First-principles data

| compound | space group | functional | result |
|---|---|---|---|
| WHfC2 | P-6m2 | optB88-vdW | unit-cell volume (4 atoms) 53.04 Å³ |
| Cs$_2$TlH$_2$ | R-3m | DFT (r2SCAN) | unit cell volume (hexagonal axes) 2152 Å³; number of atoms in the cell 60 |
| PdCuAuSn | Pmm2 | DFT (PBE) | conventional cell volume (Z = 2) 136.3 Å³; volume per atom 17.04 Å³ |
| Au$_7$Al$_2$Sn$_2$ | P-1 | DFT (r2SCAN) | unit-cell volume 214.6 Å³; number of formula units Z 1; volume per atom 19.51 Å³ |